According to r2SCAN, Sc₄RhIr₂ (space group R-3m, no. 166) has a (1/ρ)(dρ/dT) at 300 K of 0.37 % per K, a resistivity ρ at T = 77 K of 3.4 μΩ·cm, a ρ_wire (8 nm, 300 K, best of three axes) of 40 μΩ·cm, a current-weighted electron mean free path at 300 K of 7.6 nm, a Drude scattering time τ at 300 K of 15 fs and an electronic thermal conductivity from the Wiedemann–Franz law at 300 K of 32 W/mK.
At the r2SCAN level, ZrTa₂Al₄ (space group I4/mmm, no. 139) shows a (1/ρ)(dρ/dT) at 300 K of 0.37 % per K, a resistivity ρ at T = 77 K of 5.5 μΩ·cm, a current-weighted electron mean free path at 300 K of 15 nm, a Drude scattering time τ at 300 K of 27 fs, an electronic thermal conductivity from the Wiedemann–Franz law at 300 K of 20 W/mK and an unscreened plasma frequency of 2.2 eV.
At the PBEsol + SOC level, Ti₇TaC₈ (space group Fm-3m, no. 225) shows a (1/ρ)(dρ/dT) at 300 K of 0.54 % per K, a resistivity ρ at T = 77 K of 0.67 μΩ·cm, a ρ_wire (8 nm, 300 K, best of three axes) of 25 μΩ·cm, a current-weighted electron mean free path at 300 K of 13 nm, a Drude scattering time τ at 300 K of 19 fs and an electronic thermal conductivity from the Wiedemann–Franz law at 300 K of 52 W/mK.
At the r2SCAN level, Ba₃BiO (space group Pm-3m, no. 221) shows a (1/ρ)(dρ/dT) at 300 K of 0.35 % per K, a resistivity ρ at T = 77 K of 8.8 μΩ·cm, a ρ_wire (8 nm, 300 K, best of three axes) of 64 μΩ·cm, a current-weighted electron mean free path at 300 K of 5.5 nm, a Drude scattering time τ at 300 K of 10 fs and an electronic thermal conductivity from the Wiedemann–Franz law at 300 K of 17 W/mK.
At the r2SCAN level, La₂Ni₂Zn (space group Immm, no. 71) shows a (1/ρ)(dρ/dT) at 300 K of 0.34 % per K, a resistivity ρ at T = 77 K of 17 μΩ·cm, a ρ_wire (8 nm, 300 K, best of three axes) of 69 μΩ·cm, a current-weighted electron mean free path at 300 K of 2.5 nm, a Drude scattering time τ at 300 K of 5.4 fs and an electronic thermal conductivity from the Wiedemann–Franz law at 300 K of 9.3 W/mK.
At the r2SCAN level, Ti₄BN₂ (space group Cmcm, no. 63) shows a (1/ρ)(dρ/dT) at 300 K of 0.46 % per K, a resistivity ρ at T = 77 K of 2.6 μΩ·cm, a ρ_wire (8 nm, 300 K, best of three axes) of 43 μΩ·cm, a current-weighted electron mean free path at 300 K of 5.7 nm, a Drude scattering time τ at 300 K of 15 fs and an electronic thermal conductivity from the Wiedemann–Franz law at 300 K of 19 W/mK.
At the r2SCAN level, Ti₂GeN (space group P6₃/mmc, no. 194) shows a (1/ρ)(dρ/dT) at 300 K of 0.42 % per K, a resistivity ρ at T = 77 K of 2.0 μΩ·cm, a ρ_wire (8 nm, 300 K, best of three axes) of 23 μΩ·cm, a current-weighted electron mean free path at 300 K of 5.7 nm, a Drude scattering time τ at 300 K of 9.4 fs and an electronic thermal conductivity from the Wiedemann–Franz law at 300 K of 38 W/mK.
According to r2SCAN, L12 Ni₃Sn (space group Pm-3m, no. 221) has a (1/ρ)(dρ/dT) at 300 K of 0.36 % per K, a resistivity ρ at T = 77 K of 5.7 μΩ·cm, a ρ_wire (8 nm, 300 K, best of three axes) of 78 μΩ·cm, a current-weighted electron mean free path at 300 K of 16 nm, a Drude scattering time τ at 300 K of 47 fs and an electronic thermal conductivity from the Wiedemann–Franz law at 300 K of 20 W/mK.
At the r2SCAN level, Zr6CuTe2 (space group P-62m) shows a (1/ρ)(dρ/dT) at 300 K of 0.36 % per K, a resistivity ρ at T = 77 K of 8.8 μΩ·cm, a ρ_wire (8 nm, 300 K, best of three axes) of 32 μΩ·cm, a current-weighted electron mean free path at 300 K of 6.9 nm, a Drude scattering time τ at 300 K of 17 fs and an electronic thermal conductivity from the Wiedemann–Franz law at 300 K of 13 W/mK.
At the r2SCAN level, SrRh₄As₁₂ (space group Im-3, no. 204) shows a (1/ρ)(dρ/dT) at 300 K of 0.37 % per K, a resistivity ρ at T = 77 K of 22 μΩ·cm, a ρ_wire (8 nm, 300 K, best of three axes) of 190 μΩ·cm, a current-weighted electron mean free path at 300 K of 3.3 nm, a Drude scattering time τ at 300 K of 6.7 fs and an electronic thermal conductivity from the Wiedemann–Franz law at 300 K of 4.8 W/mK.